With r2SCAN+rVV10, we obtain for Fd-3m HfMo2(111) on Im-3m W(111), fit 3 a work of separation W_sep of 5.36 J m⁻², a minimum interfacial distance of 2.48 angstrom and a work function difference (HfMo2 minus W) of 0.697 eV.
Calculations on a Dy substitutional on Bi in Ba2Bi2O7 (Imma, no. 74) (site 4d at 0.25 0.25 0.75, in equilibrium with the phases into which the crystal would decompose) with r2SCAN with HSE06 band edges yield a charge-state +1 formation energy (EF at the VB maximum) of 1.77 eV, a charge-state -1 formation energy (EF at the VB maximum) of 4.79 eV and a charge-state -2 formation energy (EF at the VB maximum) of 5.01 eV.
With DFT-r2SCAN, we obtain for PdInSn (F-43m, no. 216) an imaginary dielectric function ε2 (interband only) at 3 eV of 7.5 and an imaginary dielectric function ε2 (interband only) at 5 eV of 4.9.
Calculations on a randomly mixed alloy of GaSe0.896S0.104 (P63/mmc, no. 194) with DFT-HSE06 yield a calculated band-gap energy of 1.96 eV.
Calculations on paired In-on-Sc and Sc-on-In antisites in ScNi2In (Fm-3m, no. 225) (charge: 0) with DFT-r2SCAN yield an E_f (close antisite pair) of 1.40 eV.
With vdW-DF2, we obtain for IrSi2 (Fm-3m, no. 225) a formation energy of -0.22 eV atom⁻¹.
With DFT-r2SCAN, we obtain for Zr5AsP4 (Immm) a L* of 67, a CIELAB a* (+ red, − green) of 1, a color parameter b* of -4 and a CIE 1976 a,b chroma of 4.
With rVV10, we obtain for Si6H14O5 (C2, no. 5) (at 3 GPa) a CBM effective mass of 1.03 m_0.
Calculations on C5H14AsNO4 (P21, no. 4) with DFT-HSE06 yield a calculated minimum direct band gap of 6.64 eV and a calculated band gap with SOC of 6.64 eV.
With r2SCAN+rVV10 with HSE06 band edges, we obtain for cubic LaAlO3(110) grown on CaMnO3(001) a VBO (LaAlO3 relative to CaMnO3) of 0.20 eV and a CBO (LaAlO3 relative to CaMnO3) of 3.16 eV.
Calculations on Zn3Te2Se (Cc) with strained cells' stresses (r2SCAN+rVV10) yield a P-wave modulus (AMSET input) of 92 GPa.
Calculations on an atomically thin sheet of Cu2TeCl6 (R-3, no. 148) (2 layers) with SevenNet-0+D3(BJ) (machine-learned potential) yield a cleaving energy of 0.26 J m⁻².
With DFT-r2SCAN, we obtain for Au5Sn (P-1) an abs. cross section per particle volume (small sphere in water, 400–700 nm) of 22 μm²/μm³ and an abs. cross section per particle volume (small sphere in water, 700–1350 nm) of 2.4 μm²/μm³.
Calculations on Ti3CS3 (P21/m) with DFT-r2SCAN (remark: metallic, and in good metals electrons carry most of the heat) yield a K/G of 1.24, a longitudinal sound velocity vL of 6.89 km s⁻¹, a sound velocity vT (shear mode) of 4.30 km s⁻¹, an average elastic wave velocity vm of 4.74 km s⁻¹, a ΘD of 569 K and a κ_min of 1.4 W m⁻¹ K⁻¹.
With r2SCAN+rVV10 with HSE06 band edges, we obtain for a P interstitial in In2AsP (I-42d, no. 122) a zero-phonon energy for hole capture at a centre of charge 0 of 0.69 eV and a relaxation energy for hole capture in charge state 0 of 0.57 eV.
Calculations on the Yb3Si5/6H-SiC(000-1) contact with r2SCAN with HSE06 band edges (remark: this method failed its lab check) yield an electron barrier height of 1.77 eV and a hole barrier height of 1.14 eV.
With WC, we obtain for VCr2 (Fd-3m, no. 227) a DOS within ~0.4 eV of EF of 1.263 states/eV per atom.
Calculations on Mo5B3 (I4/mcm, no. 140) with r2SCAN+DMFT at 600 K with a fixed double counting yield a magnetic-ion PDOS normalized to the total DOS at the poorer DMFT gap edge (0 when the gap is absent or determined by a wide band) of 0.00 %.
Calculations on KBa2AcS4 (P2/m, no. 10) with DFT-HSE06 yield a calculated band-gap energy of 2.53 eV.
With r2SCAN+rVV10, we obtain for CsNdHgSe3 (Cmcm, no. 63) (at 300 K) a cubic anharmonic force as a percentage of the harmonic force at classical thermal displacements of 23, a Γ_4ph as a percentage of Γ_total for heat-carrying phonons of 15 and a coherence contribution to lattice thermal conductivity in percent of 10.
With PBEsol+U, we obtain for Zn6SSe2Te3 (P3m1, no. 156) a calculated largest eigenvalue gap in the neighborhood of the Fermi level of 0.577 eV and a calculated HOMO-LUMO gap of 0.577 eV.
With PBEsol+D3(BJ), we obtain for an atomically thin sheet of In3Ga3SeTe5 (Cm, no. 8) (2 layers) (remark: doubtful) a surface ionization potential of 5.00 eV.
Calculations on RuAsP (Pmn21, no. 31) (+2% biaxial strain in the (001) plane) with PET-OMat-S+D3(BJ) (machine-learned potential) yield an average volume per atom of 15.9 Å³/atom.
Calculations on NbSiTe (P4/nmm, no. 129) with r2SCAN+rVV10 yield an occupied Te 5p band centre relative to EF of -3.49 eV.
With r2SCAN+rVV10, we obtain for Ba3Sr2Mg2Au4 (P-3m1) an abs. cross section per particle volume (small sphere in water, 400–700 nm) of 56 μm²/μm³ and an abs. cross section per particle volume (small sphere in water, 700–1350 nm) of 5.6 μm²/μm³.
With r2SCAN+U, we obtain for CaV2O4 (P21/c, no. 14) a stiffness coefficient c44 of 92.6 GPa, a stiffness coefficient c55 of 94.4 GPa, a stiffness coefficient c66 of 112 GPa, a stiffness coefficient c15 of 2.1 GPa, a stiffness coefficient c25 of -0.8 GPa and a stiffness coefficient c35 of 9.4 GPa.
With r2SCAN+rVV10, we obtain for RbAgUTe3 (Cmcm, no. 63) a conduction-band density-of-states effective mass of 3.5 m_0, an effective density of states in the conduction band at 300 K of 1.6e+20 cm⁻³, an energy difference from the first conduction band to the next with the same spin of 0.13 eV, a valence-band hole effective mass of 3.8 m_0, an effective hole mass for density of states calculations of 6.7 m_0 and a hole effective density of states (Nv) at 300 K of 4.4e+20 cm⁻³.
Calculations on BaLa2In2S7 (Pbam, no. 55) with DFT-r2SCAN yield a mean Ba Bader volume of 26.8 Å^3, a mean La Bader volume of 20.9 Å^3, a mean In Bader volume of 16.8 Å^3 and a mean S Bader volume of 28.1 Å^3.
With r2SCAN+rVV10, we obtain for Nd3AgSiSe7 (P63, no. 173) (at 300 K) a median phonon mean free path for heat conduction of 23 nm, a median phonon group velocity (heat-carrying modes) of 2.0 km s⁻¹ and a median relaxation time of heat-carrying phonons of 13 ps.
Calculations on Cs4Be3O5 (C2/c, no. 15) with DFT-HSE06 yield a calculated band-gap energy of 4.77 eV.
Calculations on the (010) surface of Au3Cu2In (Cmmm) (19.4 Å film) with TASK yield a WF of 4.29 eV.
Calculations on Ra2PoBr2 (P-3m1, no. 164) with r2SCAN+rVV10 shifted to the HSE06 gap yield a threshold energy for direct absorption of 1 per micrometer of 3.17 eV, a calculated absorption threshold measured from the band-gap energy of 0.05 eV, a threshold energy for direct absorption of 10 per micrometer of 3.70 eV, a direct optical absorption coefficient α at λ = 589 nm of 0.00 per μm and an ideal solar conversion efficiency of a 0.5 micron thick PV cell without phonon-assisted absorption of 2.8 %.